Simulation summary

r2SCAN predicts that Nb12InSn3 (space group Pmmm) has a hull distance of 11 meV/atom, an E_coh per atom of 5.77 eV/atom, a DOS at the Fermi level of 1.43 per eV per atom, a bare linear specific-heat coefficient γb of 53.8 mJ/(mol K²), a mass density of 8.82 g/cm^3 and a formation enthalpy with spin-orbit coupling of -0.182 eV/atom. r2SCAN gives Sm2Mn2Fe15 (space group R-3m) a hull distance of 63 meV/atom, a DOS at the Fermi level of 0.80 per eV per atom, a bare linear specific-heat coefficient γb of 35.9 mJ/(mol K²), a mass density of 7.68 g/cm^3 and a total moment (4f moments not included) of 44.80 μB per formula unit. r2SCAN predicts that Ti2Ni3Pd3 (space group Pmmm) has a hull distance of 61 meV/atom, an E_coh per atom of 4.95 eV/atom, a DOS at the Fermi level of 0.25 per eV per atom, a bare linear specific-heat coefficient γb of 4.64 mJ/(mol K²) and a mass density of 9.34 g/cm^3. r2SCAN gives WMo (space group Cm) a hull distance of 11 meV/atom, an E_coh per atom of 6.80 eV/atom, a DOS at the Fermi level of 0.44 per eV per atom, a bare linear specific-heat coefficient γb of 2.08 mJ/(mol K²), a mass density of 14.72 g/cm^3 and a formation enthalpy with spin-orbit coupling of 0.011 eV/atom. r2SCAN predicts that LaMgAu2Ga (space group I-4m2) has a hull distance of 63 meV/atom, an E_coh per atom of 3.79 eV/atom, a DOS at the Fermi level of 0.60 per eV per atom, a bare linear specific-heat coefficient γb of 7.05 mJ/(mol K²), a mass density of 9.49 g/cm^3 and a formation enthalpy with spin-orbit coupling of -0.749 eV/atom. r²SCAN+rVV10 gives lanthanum diarsenide (LaAs2) (space group Cmce) a hull distance of 65 meV/atom, an E_coh per atom of 4.64 eV/atom, a DOS at the Fermi level of 0.36 per eV per atom, a bare linear specific-heat coefficient γb of 2.58 mJ/(mol K²) and a mass density of 6.44 g/cm^3. In experiments on LaAs2 (high-temperature LaAs2 type (above 750 C), C2/c), the density is 6.389 g/cm³ (B2/b setting, gamma = 135.16 deg, X-ray diffraction). r2SCAN predicts that WPd2Au (space group P4/mmm) has a hull distance of 26 meV/atom, an E_coh per atom of 4.96 eV/atom, a DOS at the Fermi level of 0.48 per eV per atom, a bare linear specific-heat coefficient γb of 4.56 mJ/(mol K²), a mass density of 15.76 g/cm^3 and a formation enthalpy with spin-orbit coupling of -0.054 eV/atom. r2SCAN gives Pd6Ga2B (space group Fm-3m) a hull distance of 75 meV/atom, an E_coh per atom of 4.50 eV/atom, a DOS at the Fermi level of 0.40 per eV per atom, a bare linear specific-heat coefficient γb of 8.37 mJ/(mol K²) and a mass density of 10.27 g/cm^3. r2SCAN gives Ag2MnGaS4 (space group I-4) a hull distance of 41 meV/atom, an E_coh per atom of 3.54 eV/atom, a DOS at the Fermi level of 0.43 per eV per atom, a bare linear specific-heat coefficient γb of 8.16 mJ/(mol K²) and a mass density of 4.50 g/cm^3. r2SCAN gives ScAu2Zn2 (space group I4/mmm) a hull distance of 52 meV/atom, an E_coh per atom of 3.26 eV/atom, a DOS at the Fermi level of 0.37 per eV per atom, a bare linear specific-heat coefficient γb of 4.30 mJ/(mol K²), a mass density of 10.66 g/cm^3 and a formation enthalpy with spin-orbit coupling of -0.520 eV/atom. r2SCAN gives Sc4Bi2O (space group I4/mmm) a hull distance of 104 meV/atom, an E_coh per atom of 4.72 eV/atom, a DOS at the Fermi level of 0.52 per eV per atom, a bare linear specific-heat coefficient γb of 8.61 mJ/(mol K²), a mass density of 6.90 g/cm^3 and a formation enthalpy with spin-orbit coupling of -1.328 eV/atom. r2SCAN predicts that La4PtGa3 (space group Pmm2) has a hull distance of 39 meV/atom, an E_coh per atom of 4.54 eV/atom, a DOS at the Fermi level of 0.84 per eV per atom, a bare linear specific-heat coefficient γb of 15.84 mJ/(mol K²), a mass density of 7.33 g/cm^3 and a formation enthalpy with spin-orbit coupling of -0.794 eV/atom.